compound & space group & experiment & functional & result \\
\hline
BBi$_{2}$CsS$_{5}$ & P2$_{1}$/m & - & r2SCAN+rVV10 & ρ 5.24 g/cm3; signed distance to the hull of all other phases (positive above) 5 meV/atom; cohesive energy 3.77 eV per atom \\
HfSnO4 & Pmmm & - & r2SCAN+rVV10 & ρ 8.15 g/cm3; signed distance to the hull of all other phases (positive above) 31 meV/atom; cohesive energy 6.47 eV per atom \\
FeO$_{7}$RuSr$_{3}$ & I4mm & - & r2SCAN+U & ρ 5.59 g/cm3; signed distance to the hull of all other phases (positive above) 39 meV/atom; D(E$_{F}$) 0.08 per eV per atom \\
BaC$_{2}$O$_{6}$Ra & R3m & - & r2SCAN & ρ 5.13 g/cm3; signed distance to the hull of all other phases (positive above) 20 meV/atom; cohesive energy 5.98 eV per atom \\
zinc-blende GaAs & F-43m & density = 5.316 g/cm³ (zincblende, 300 K), a = 5.653 Å (sphalerite, 298 K) & PBEsol & ρ 5.295 g/cm3; mean nearest-neighbour distance 2.451 angstrom; cell parameter a 5.661 angstrom; As-site bond length averaged over the 4 nearest neighbours 2.451 angstrom \\
I$_{2}$InLaO & P4/nmm & - & rev-vdW-DF2 & ρ 5.64 g/cm3; signed distance to the hull of all other phases (positive above) 47 meV/atom \\
As$_{2}$Mg$_{3}$ & I-42d & As2Mg3 (cubic, Ia-3): density = 3.148 g/cm³ (298 K) & r2SCAN+rVV10 & ρ 3.13 g/cm3; signed distance to the hull of all other phases (positive above) 31 meV/atom; cohesive energy 3.06 eV per atom \\
BiLi$_{3}$O$_{6}$Zn$_{2}$ & C2/m & - & r2SCAN & ρ 6.29 g/cm3; signed distance to the hull of all other phases (positive above) 18 meV/atom; cohesive energy 3.89 eV per atom \\